With PBEsol on HSE06 bands+SOC, we obtain for LiInC (space group F-43m) an electron mobility averaged over all directions at 300 K of 6263 cm²/(V s) and an orientation-averaged mobility of holes at 300 K of 280.5 cm²/(V s).